First-principles data

La4PtAu3 (Pmm2, no. 25) by r²SCAN -> ⟨V_Bader⟩(La) 23.2 Å³, ⟨V_Bader⟩(Pt) 30.7 Å³, ⟨V_Bader⟩(Au) 31.1 Å³
Sn7S2Se2Te3 (C2/m, no. 12) by r²SCAN0 (remark: doubtful: the k-mesh, or the interpolation on it, may be too coarse) -> theoretical E_g 0.6 eV
Ge2SiSe6 (C2/c, no. 15) by r²SCAN and r²SCAN+rVV10 -> max. polar LO freq. 481 cm⁻¹
ordered Ta0.2Nb0.8Ru (P2/m, no. 10) by GGA-PBEsol -> theoretical E_g 0.0 eV
LiBeAs (P4/nmm) by r²SCAN -> K_0 57 GPa
Pd2Cu7 (P-31m, no. 162), (11-20) slab, t_film = 9.0 Å by DFT-LDA (remark: doubtful: it includes the strain energy of another functional's geometry) -> E_surf 2.1 J m-2
wurtzite aluminium antimonide (P63mc, no. 186), Sb-on-Al antisite (SbAl) by DD-RSH-CAM -> trap depth E_c − E_t (2+/+) 1.22 eV, trap level E_t − E_v (+/0) 0.86 eV, trap depth E_c − E_t (+/0) 0.83 eV
KCuCrF6 (P21/c) by HSE -> clamped-ion dielectric permittivity ε(∞) 2.26, index of refraction 1.50, birefringence δ 0.026, reflectance in the transparent region below the gap 0.041, electronic dipole polarizability 8.56 Å³ per formula unit